Calculated properties

DFT (r2SCAN) run on CoSc2O [R-3m] finished: density of states within about 0.2 eV of the Fermi level = 0.697 states/eV per atom, mean Fermi velocity = 2.972 10⁵ m/s, shear modulus (Hill average) = 62.95 GPa, Young's modulus (Hill average) = 163.9 GPa, elastic constant C11 = 229.4 GPa, elastic constant C12 = 91.19 GPa
r²SCANh run on Al₂BP₃O₁₂ [No. 176] finished: static dielectric constant = 6
r²SCAN+rVV10 run on C₂₂H₁₈Cl₄O₄ [No. 12] finished: distance to the next valence band = 1.04 eV
r²SCAN+rVV10 with HSE06 band edges run on Sr₃Te₂S [No. 139], fluorine incorporated on the sulfur sublattice (F_S), at the allowed chemical potentials that minimize its formation energy (remark: further charges may be stable) finished: formation energy with Fermi level in mid gap = -0.18 eV
DFT (PBEsol) run on MgY₂SiN₄ [No. 121] finished: bulk modulus = 122 GPa
r²SCAN+rVV10 run on chalcopyrite CdSnAs₂ finished: volume = 28 Å³/atom
DFT (r2SCAN) run on Sr₄ZnIr₃O₁₂ [No. 2] finished: density = 7.99 g/cm³, energy above competing phases = 25 meV/atom, cohesive energy = 5.11 eV/atom, states at Fermi level = 0.15 per eV per atom
DFT (r2SCAN) run on Hf5Ru6In [Immm] finished: nearest neighbours (Hf–Ru) = 2.76 Å, nearest neighbours (Ru–In) = 2.82 Å
DFT (r2SCAN) run on CaIrSb [Pnma] finished: magnetic moment = 0.0 μB/atom
r²SCAN+rVV10 run on Cu(111) deposited on Ti₃SiC₂(0001) finished: work of separation = 4.13 J/m², shortest distance across = 2.44 Å, contact potential = 0.06 eV
r²SCAN shifted to the HSE06 gap run on BiInO₃ [No. 33] finished: refractive index at 589 nm (along a) = 2.36, refractive index at 589 nm (along b) = 2.39, refractive index at 589 nm (along c) = 2.32
DFT (r2SCAN) run on BaSrP2O6 [Cm] finished: mean distance from the P site to its 6 nearest neighbours = 2.285 Å
hybrid DFT (HSE06) run on CsEuSiS4 [P212121] finished: calculated band gap = 1.1 eV
DFT (r2SCAN) run on LaCuTa₂O₇Br [No. 123] finished: energy above hull = 44 meV/atom, cohesive energy = 6.50 eV/atom, density = 7.08 g/cm³, formation energy with spin-orbit coupling = -2.749 eV/atom
r²SCAN+rVV10 run on CsCdScSe₃ [No. 11] finished: distance to the next valence band = 0.00 eV
hybrid DFT (HSE06) run on Cu₂CdSnSe₃S [No. 8], copper vacancy (V_Cu) finished: transition level above valence band (0/-1) = 0.04 eV, transition level below conduction band (0/-1) = 0.70 eV